PET-OMat-S (machine-learned potential) gives GeSi₁₁ (P4̄m2, No. 115) a cell volume V (Z = 1) of 247.8 Å³.